First-principles data

Mg2CrAu in No. 123 by r2SCAN meta-GGA => unit cell volume (76 atoms) 1349 Å³, volume per atom 17.75 Å³